Calculated properties

With HSE06, we obtain for C20H20Br2CuN4O4 (space group P-1) a computed band-gap energy of 3.2 eV.